potassium magnesium orthovanadate (Cc) | r2SCAN+rVV10 | magnetic moment per formula unit: 0.00 μB
BeZnP₄ (Pbca) | r2SCAN meta-GGA | magnetic moment per formula unit: 0.00 μB